monoclinic Pu2Si2O7 (No. 12) by r2SCAN meta-GGA -> formation energy -3.26 eV per atom
MgNb2V2O8 (C2) by r2SCAN+U -> formation energy -2.74 eV per atom
tetragonal Zr3Sb (No. 82) by r2SCAN meta-GGA -> formation energy -0.58 eV per atom
monoclinic Ba2MgF6 (No. 14) by r2SCAN meta-GGA -> formation energy -4.02 eV per atom
trigonal Pt3Bi4Te2 (No. 157) by r2SCAN+rVV10 -> formation energy -0.31 eV per atom
tetragonal Th2NiSnN2As2 (No. 115) by GGA-PBEsol -> formation energy -1.04 eV per atom
triclinic AcNiPuS4 (No. 2) by r2SCAN meta-GGA -> formation energy -1.76 eV per atom
orthorhombic SrNiGa3 (No. 63) by r2SCAN meta-GGA -> formation energy -0.47 eV per atom
ullmannite-type NiSbSe by r2SCAN+rVV10 -> formation energy -0.33 eV per atom
KTl3U2S6 (C2/m) by r2SCAN+rVV10 -> formation energy -1.26 eV per atom
tetragonal Ca2VInAl2S8 (No. 111) by r2SCAN+rVV10 -> formation energy -1.52 eV per atom
CoPd5Ge3 (Amm2) by r2SCAN meta-GGA -> formation energy -0.38 eV per atom